Calculated properties

r²SCAN gives La3Ni7Zn2 in R-3m, No. 166 a real part ε1 of the complex permittivity for 633 nm light of -4.1 and an imaginary permittivity ε″ at 633 nm of 21.
r²SCAN predicts that InGa3N4 in P3m1, No. 156 has a Fröhlich α (electrons) of 0.349, an electron-polaron binding energy Eb of 29 meV, an electron effective mass including polaronic renormalisation of 0.15 m_0, a Fröhlich polaron coupling constant for holes of 1.12, a polaronic binding energy of a hole of 95 meV and a polaron-renormalized hole effective mass of 2.2 m_0.
r²SCAN predicts that Ca4Au3Ge in Pmm2, No. 25 has an elastic tensor component C11 of 60.6 GPa, an elastic tensor component C12 of 44.1 GPa, an elastic tensor component C13 of 35.6 GPa, an elastic tensor component C22 of 87.6 GPa, an elastic tensor component C23 of 38.1 GPa and an elastic tensor component C33 of 91.3 GPa.
PBEsol predicts that Cd3Mg2STe4 in R3m, No. 160 has a me* of 0.10 m_0.
r2SCAN+rVV10 gives C12H17N3O2S in P-1, No. 2 a S-site Vzz of -20.5 ×10²¹ V/m², an asymmetry parameter of the electric field gradient at S of 0.96, a S quadrupolar coupling magnitude of 34.5 MHz and a frequency of the uppermost S NQR line of 19.7 MHz.
r²SCAN predicts that Sc2RhCuGa4 in Amm2, No. 38 has a V/N of 16.2 Å³ per atom.
r²SCAN gives hexagonal La(OH)3 in P63/m, No. 176 a Pugh's ratio B/G of 3.17, a compressional wave velocity of 4.52 km/s, a shear sound velocity of 2.13 km/s, an average elastic wave velocity vm of 2.40 km/s, a characteristic Debye temperature Θ of 329 K and a κ_min of 1.0 W m-1 K-1.
r2SCAN+rVV10 predicts that CdSn2As2 (0001) in R-3m, No. 166 has a WF of 5.24 eV.
r2SCAN + SOC gives electron carriers in BaYS2F in P4/mmm, No. 123 a thermoelectric power at 300 K and a carrier density of 1e+18 cm⁻³ of -406 uV/K, a thermoelectric power at 300 K and a carrier density of 1e+19 cm⁻³ of -215 uV/K and a thermoelectric power at 300 K and a carrier density of 1e+20 cm⁻³ of -70 uV/K.
r²SCAN predicts that La2Ru2Zn in C2/c, No. 15 has a V/N of 21.7 Å³ per atom.
r2SCAN+rVV10 predicts that ThRh3 (110) on top of TlBr (110) (remark: this method failed a lab check: work of separation) has an ideal work of separation of 1.84 J m-2.
HISS gives the point defect Pt_Ni in Ba3Ni2O6 in I4/mmm, No. 139 (on 1 of 8 sublattice sites) a total spin magnetic moment of the cell of 10 μB and a highest spin moment of any atom of 1.490 μB.
r²SCAN gives Sc2FeRu2Rh3B2 in Pbam, No. 55 a per-atom electron population of the occupied Sc(3d) states of 1.8, an occupied Sc 3d band centre relative to EF of -2.55 eV, a per-atom electron population of the occupied Fe(3d) states of 6.4, an occupied Fe 3d band centre relative to EF of -3.60 eV, a per-atom electron population of the occupied Ru(4d) states of 7.4 and an occupied Ru 4d band centre relative to EF of -2.45 eV.
r2SCAN+U predicts that BaMo2O2(P2O7)2 in P21/c, No. 14 has a ⟨μ_spin(Mo)⟩ including induced moments of 1 μB.
r2SCAN+rVV10 gives C10H16BrN2O2S4Sb in P-1 a per-atom electron population of the occupied S(3p) states of 4.2, a sulfur 3p band centre (filled states only, valence band top at zero) of -2.19 eV, a per-atom electron population of the occupied Br(4p) states of 5.6 and a bromine 4p band centre (filled states only, valence band top at zero) of -0.95 eV.
r2SCAN+rVV10 predicts that Cs2Ce2Se3S in P3m1 has an effective mass of conduction electrons within the a–b plane of 4.0 m_0 and a me*[001] of 3.2 m_0.
r²SCAN gives Ni3ZnGa3 in R-3m, No. 166 a first-neighbor distance r(Ni–Ga) of 2.45 Å and a first-neighbor distance r(Ni–Zn) of 2.47 Å.
r2SCAN + SOC predicts that p-type carriers in PuBr3-type NdBr3 has a (S²σ/τ)_max at T = 300 K of 5.4 ×10¹⁰ W/(m K² s), a (S²σ/τ)_max at T = 600 K of 14 ×10¹⁰ W/(m K² s) and a (S²σ/τ)_max at T = 900 K of 23 ×10¹⁰ W/(m K² s).
r²SCAN predicts that Sc8Co2Ru in C2/m, No. 12 has an elastic tensor component C11 of 127 GPa, an elastic tensor component C12 of 64.7 GPa, an elastic tensor component C13 of 63.8 GPa, an elastic tensor component C22 of 126 GPa, an elastic tensor component C23 of 65.6 GPa and an elastic tensor component C33 of 129 GPa.
r²SCAN gives CaYPt2Ga4 in Amm2, No. 38 an average Bader charge of Ca of 1.38 e, an average Bader charge of Y of 1.73 e, an average Bader charge of Pt of -1.61 e and an average Bader charge of Ga of 0.03 e.
r2SCAN+U predicts that Ba2Ni3F10 in C2/m, No. 12 has a square root of the a-axis mean-square displacement of F at 298 K of 0.109 Å, a root-mean-square displacement of fluorine atoms along b at 298 K of 0.116 Å and a F c-axis RMS displacement at 298 K of 0.115 Å.
r2SCAN+rVV10 and r2SCAN gives LiAsF6·3H2O in P63mc a Fröhlich α (electrons) of 5.19, an electron-polaron binding energy Eb of 324 meV, an electron effective mass including polaronic renormalisation of 4.1 m_0, a Fröhlich polaron coupling constant for holes of 16.5 and an average longitudinal optical (LO) phonon energy of 58 meV.
r2SCAN+rVV10 gives CaAl2Te4 in Cccm, No. 66 a bulk elastic modulus of 31 GPa.
r²SCAN predicts that Nb2W3B2 in C2/m, No. 12 has an elastic tensor component C11 of 371 GPa, an elastic tensor component C12 of 223 GPa, an elastic tensor component C13 of 237 GPa, an elastic tensor component C22 of 481 GPa, an elastic tensor component C23 of 148 GPa and an elastic tensor component C33 of 493 GPa.